First-principles data

[r2SCAN+rVV10] Y2N [R-3m]: average atomic basin volume of yttrium from Bader analysis = 20.7 Å3, average atomic basin volume of nitrogen from Bader analysis = 16.8 Å3
[r2SCAN meta-GGA] Ru1 Te6 Ti3 [R-3, no. 148]: NN Ru–Te separation = 2.70 Å, NN Ti–Te separation = 2.78 Å
[HSE12s] Mo1 O6 Pb3 [R-3, no. 148]: cell volume per atom = 16.3 Å^3/atom
[r2SCAN meta-GGA] Fe1 Sb2 Zr6 [P-62m, no. 189], (0001) facet, top layer Zr3Fe, then Zr3Sb2: work function Φ = 3.23 eV
[r2SCAN+U] NdNiB5O10 [P21/c], (10-1) surface, ending in O over B (out of BO), half a plane of O, O (out of BO) and O, from the bulk band edges (remark: 4f levels left out): CBM depth below vacuum = 3.92 eV
[GGA-PBEsol] chalcopyrite copper gallium telluride [I-42d, no. 122]: incompressibility = 56 GPa; vs experimental value: bulk modulus 44 GPa (chalcopyrite)
[r2SCAN+U] low-temperature clinopyroxene LiVSi2O6: stiffness matrix element C44 = 92.1 GPa, stiffness matrix element C55 = 83.4 GPa, stiffness matrix element C66 = 85.5 GPa, stiffness matrix element C15 = -4.3 GPa, stiffness matrix element C25 = 11.1 GPa, stiffness matrix element C35 = -24.9 GPa
[r2SCAN meta-GGA] hexagonal zirconium monoxide, P = 5 GPa: DOS within ~0.2 eV of EF = 0.027 states/eV per atom
[r2SCAN meta-GGA] Au2 Pd8 S1 [P-1, no. 2]: resistivity × MFP, worst axis = 17.6 ×10⁻¹⁶ Ω m²
[r2SCAN meta-GGA] Ag6 Ba1 Se4 [I4/mmm, no. 139]: incompressibility = 57 GPa
[r2SCAN+rVV10] Cu2At3 [Imm2]: Drude plasma energy ħΩ_p = 2.76 eV, √⟨v_F²⟩ = 3.61 ×10⁵ m/s, ρ0λ product = 24.6 ×10⁻¹⁶ Ω m², ωp,min = 2.71 eV, maximum plasma energy ħω_p = 2.83 eV, resistivity–mean free path product along the best axis = 23.4 ×10⁻¹⁶ Ω m²
[HSE06+D3] zirconium triselenide (ZrSe3) [P21/m, no. 11], neutral selenium vacancy (VSe): vacancy-induced change in total magnetic moment = 0.00 μB
[r2SCAN meta-GGA] VInO3 [R-3]: cell volume per atom = 11.4 Å^3/atom
[GGA-PBEsol] Al2 Cu1 Y1 Zn1 [I4mm, no. 107]: C33 = 141.9 GPa, C44 = 62.10 GPa, polarization-averaged intraband plasma energy = 5.688 eV, intraband plasma energy for polarisation parallel to the basal plane = 5.762 eV, intraband plasma energy for polarisation parallel to the c axis = 5.538 eV, direction-averaged ρλ = 11.88 10⁻¹⁶ Ω m²
[r2SCAN meta-GGA] Ni4 Si4 Ti3 [Immm, no. 71]: volumetric mass density = 5.79 g/cm3, energy above the convex hull of competing phases = 3 meV/atom, cohesion energy = 5.46 eV/atom, density of states at the Fermi level = 0.17 per eV per atom
[the study of a defect (r2SCAN+rVV10, against HSE06's band edges)] SrAgSF [P4/nmm], Ag vacancy: mid-gap defect formation energy in the most favourable chemical-potential limit = -0.62 eV